| Formula | Space group | Functional | Result |
|---|---|---|---|
| Rb₂PoCl₆ | P4₂/m, tetragonal | DFT-r2SCAN | volume of the unit cell 679.3 Å³; number of atoms in the cell 18 |
| VMoN₂ | P6̄m2, hexagonal | PET-MAD-S 1.6 (machine-learned potential) | conventional cell volume (8 atoms) 74.56 Å³ |
| cubic cesium hexabromostannate(IV) | - | DFT (LDA) | unit cell volume 1166 Å³; number of atoms in the cell 36 |
| La2AuCuGe2 | P-6m2 | LAK | unit cell volume 144.7 Å³; number of atoms in the cell 6 |
| LiCo₅ | C2/m, monoclinic | DFT-r2SCAN | conventional cell volume 130.8 Å³; number of atoms in the cell 12 |
| YZrN₂ | R3̄m, rhombohedral | PET-OMAD-S (machine-learned potential) | unit cell volume (hexagonal axes) 153.8 Å³; number of formula units Z 3 |
| Na₂LiAg₂AuC₆ | C2, monoclinic | BLYP | unit-cell volume (Z = 2) 515.5 Å³; volume per atom 21.48 Å³ |
| ordered Sn₀.₅Ge₀.₅InP₂ | Fmm2, orthorhombic | DFT-PBEsol | unit cell volume 750.3 Å³; number of atoms in the cell 32 |
| BaLu₂ZnO₅ | Immm, orthorhombic | DFT-HSE06 | volume of the conventional unit cell 241.9 Å³; number of atoms in the cell 18 |
| Hg3TaOF5 | Cm | r2SCAN+rVV10 | unit cell volume (20 atoms) 321.6 Å³ |
| GaAlAs₂ | P3m1, trigonal | SCAN | unit cell volume 91.34 Å³; number of formula units Z 1 |
| SnO2 | P3221 | DFT-PBE | unit cell volume 157.5 Å³; number of formula units Z 3; volume per atom 17.50 Å³ |
| ordered PtTe₁.₅S₀.₅ | P3̄m1, trigonal | HSE06+D3(BJ) | volume of the conventional unit cell (12 atoms) 263.8 Å³; volume per atom 21.99 Å³ |
| CaLaCoNi | Amm2 | DFT-r2SCAN | cell volume V (8 atoms) 177.9 Å³ |
| Li4H3Cl | Pm-3m | DFT-PBEsol | cell volume V (Z = 1) 89.67 Å³; volume per atom 11.21 Å³ |
| Gd₂YAg₂Al | I4mm, tetragonal | DFT-HSE06 | unit cell volume 588.8 Å³; number of formula units Z 4; volume per atom 24.53 Å³ |